PET-OMAD-S (machine-learned potential) run on Mg3ZnSe4 (#215) finished: min. optical phonon freq. at Γ (imag. as negative) = 64.99 cm⁻¹
DFT-PBEsol run on B2NSb (#160) finished: min. optical phonon freq. at Γ (imag. as negative) = -192.9 cm⁻¹
DFT-r2SCAN run on PtB (Cmcm), on the lattice of NiB finished: min. optical phonon freq. at Γ (imag. as negative) = 192.6 cm⁻¹
rev-vdW-DF2 run on AgNCO (#11) finished: min. optical phonon freq. at Γ (imag. as negative) = 41.60 cm⁻¹
DFT-r2SCAN run on CsRb2InCl6 (#146) finished: min. optical phonon freq. at Γ (imag. as negative) = 38.86 cm⁻¹
GFN1-xTB (tight binding) run on B2NP (P3m1) finished: min. optical phonon freq. at Γ (imag. as negative) = 266.9 cm⁻¹
EAM (force field) run on Ti2TaW5 (C2/m), +3% biaxial strain in the (001) plane finished: min. optical phonon freq. at Γ (imag. as negative) = 89.60 cm⁻¹
PET-MAD-S 1.6 (machine-learned potential) run on Na2CdZnF6 (#225) finished: min. optical phonon freq. at Γ (imag. as negative) = -141.2 cm⁻¹
rVV10 run on W2TiMoTe8 (P-6m2), +0.75% uniaxial strain along [11-20] finished: min. optical phonon freq. at Γ (imag. as negative) = 13.40 cm⁻¹
SevenNet-0 (machine-learned potential) run on PbRuTeO6 (#149), +1% (0001) biaxial strain finished: min. optical phonon freq. at Γ (imag. as negative) = 67.39 cm⁻¹
HISS run on YRe2Ga2C (#123), lattice parameters set to YMn2Ga2C values finished: min. optical phonon freq. at Γ (imag. as negative) = 71.62 cm⁻¹
DFT-r2SCAN run on BaRuFeS6 (#187) finished: min. optical phonon freq. at Γ (imag. as negative) = 26.57 cm⁻¹
BEEF-vdW run on Na2MoOF5 (#107) finished: min. optical phonon freq. at Γ (imag. as negative) = -106.1 cm⁻¹
DFT-PBEsol run on AlB4N5 (#160) finished: min. optical phonon freq. at Γ (imag. as negative) = 173.6 cm⁻¹, mean electronic dielectric constant ε_∞ = 4.834, directionally averaged lattice thermal conductivity κ_L at 300 K = 202.1 W/mK, κ_L (⊥ c, 300 K) = 264.9 W/mK, isotopically pure lattice thermal conductivity κ_pure at 300 K, averaged over x, y and z = 244.9 W/mK, orientationally averaged refractive index in the long-wavelength limit = 2.199
DFT-HSE06 run on SrMg2H6 (#123), under 16 GPa pressure finished: min. optical phonon freq. at Γ (imag. as negative) = -344.8 cm⁻¹
DFT-PBEsol run on PtIr2Si4 (R-3m), at 3 GPa finished: min. optical phonon freq. at Γ (imag. as negative) = 60.55 cm⁻¹